{"formula": "orthorhombic In2CrO5", "sg": "#62", "xc": "r2SCAN+U", "largest atom-resolved magnetic moment [μ_B]": 1.71, "net magnetization [T]": 0.25, "lowest energy among non-FM spin configurations, referenced to FM [meV per magnetic atom]": 1}
{"formula": "orthorhombic RuO(NO3)2", "sg": "#71", "xc": "r2SCAN+rVV10", "largest atom-resolved magnetic moment [μ_B]": 0.58, "net magnetization [T]": 0.00, "lowest energy among non-FM spin configurations, referenced to FM [meV per magnetic atom]": -50}
{"formula": "monoclinic TiVO4", "sg": "#12", "xc": "r2SCAN", "remark": "the magnetic order is undecided", "largest atom-resolved magnetic moment [μ_B]": 0.70, "net magnetization [T]": 0.17, "lowest energy among non-FM spin configurations, referenced to FM [meV per magnetic atom]": 0.0}
{"formula": "cubic Ag3Nb4O12", "sg": "#204", "xc": "r2SCAN", "remark": "the magnetic order is undecided", "largest atom-resolved magnetic moment [μ_B]": 0.18, "net magnetization [T]": 0.05, "lowest energy among non-FM spin configurations, referenced to FM [meV per magnetic atom]": 2}